| formula | space group | case | functional | result |
|---|---|---|---|---|
| Sc2TiO | P6_3/mmc | under biaxial strain of +2% in the (0001) plane | r²SCAN | density of electronic states g(E) within roughly 0.2 eV on either side of the Fermi level 0.805 states/eV per atom; elastic strain energy 10.05 meV atom⁻¹; mean biaxial stress (tension positive) 5.061 GPa |
| VWTaC3 | P3m1 | - | r²SCAN | density of electronic states g(E) within roughly 0.2 eV on either side of the Fermi level 0.482 states/eV per atom |
| MgHfIr2 | Fm-3m | - | r²SCAN | density of electronic states g(E) within roughly 0.2 eV on either side of the Fermi level 0.065 states/eV per atom |
| Hf2InN | R-3m | - | r2SCAN-L | density of electronic states g(E) within roughly 0.2 eV on either side of the Fermi level 0.373 states/eV per atom; average Fermi velocity 4.606 10⁵ m/s |
| ZrNi5 | Cmmm | - | GGA-PBEsol | density of electronic states g(E) within roughly 0.2 eV on either side of the Fermi level 1.008 states/eV per atom |
| TiTe2S | P2_1/m | - | rVV10 | density of electronic states g(E) within roughly 0.2 eV on either side of the Fermi level 0.260 states/eV per atom |
| B2 RuAl | Pm-3m | - | HSE | density of electronic states g(E) within roughly 0.2 eV on either side of the Fermi level 0.624 states/eV per atom; average Fermi velocity 6.788 10⁵ m/s |
| NaCl-type InAs | - | - | HISS | density of electronic states g(E) within roughly 0.2 eV on either side of the Fermi level 0.458 states/eV per atom; average Fermi velocity 8.991 10⁵ m/s |
| Bi3Se4 | R-3m | - | PBEsol+SOC | density of electronic states g(E) within roughly 0.2 eV on either side of the Fermi level 0.368 states/eV per atom |
| B3N2As | P3m1 | at 2 GPa | rev-vdW-DF2 | density of electronic states g(E) within roughly 0.2 eV on either side of the Fermi level 0.082 states/eV per atom |
| RhCu4Al5 | C2/m | +4.5% biaxial strain parallel to (010), zero out-of-plane strain | HISS | density of electronic states g(E) within roughly 0.2 eV on either side of the Fermi level 0.235 states/eV per atom; elastic strain energy 47.66 meV atom⁻¹; mean biaxial stress (tension positive) 10.59 GPa |
| C14 Mg2Lu(10-10) slab | - | 15.4 Å thick | MS-B86bl | density of electronic states g(E) within roughly 0.2 eV on either side of the Fermi level 0.932 states/eV per atom |
| Fe2PtAlC | P4/mmm | - | HSE | density of electronic states g(E) within roughly 0.2 eV on either side of the Fermi level 0.287 states/eV per atom; spin polarization near the Fermi level -55.63 %; maximum local spin moment 2.738 Bohr magnetons |
| VW3N4 | Amm2 | constrained to the TaW3N4 lattice | HSE03+SOC | density of electronic states g(E) within roughly 0.2 eV on either side of the Fermi level 0.469 states/eV per atom |
| BaZnSnSi2 | I-4m2 | - | rev-vdW-DF2 | density of electronic states g(E) within roughly 0.2 eV on either side of the Fermi level 0.406 states/eV per atom |
| KSnTe2 | I4/mcm | - | HSE | density of electronic states g(E) within roughly 0.2 eV on either side of the Fermi level 0.240 states/eV per atom |